DFT results

Within PBEsol+DMFT, LuTi2Ir2 [I4/mmm] is found to have an electronic heat capacity coefficient γ of 12.695 mJ/(mol K²).
A two-dimensional crystal of HfVSe4 [P21/m] (thickness of 2 layers) was studied in PBEsol+DMFT, where its electronic heat capacity coefficient γ equals 25.962 mJ/(mol K²).
Within PBEsol+DMFT, Ti2TaAu [Ama2] is found to have an electronic heat capacity coefficient γ of 9.492 mJ/(mol K²).
CoNi3Se2S2 [P-42m] (2/2 superlattice) was studied in PBEsol+DMFT, where its electronic heat capacity coefficient γ equals 25.568 mJ/(mol K²).
Within PBEsol+DMFT, Pd3Al [P63/mmc] is found to have an electronic heat capacity coefficient γ of 2.812 mJ/(mol K²).
Within PBEsol+DMFT, Co2PtAl3 [P4/mmm] is found to have an electronic heat capacity coefficient γ of 5.730 mJ/(mol K²).
Pt2NiSi2 [P3m1] was studied in PBEsol+DMFT, where its electronic heat capacity coefficient γ equals 8.050 mJ/(mol K²).
Within PBEsol+DMFT, RuIr3Co2 [P-1] (remark: not the ground state) is found to have an electronic heat capacity coefficient γ of 28.374 mJ/(mol K²).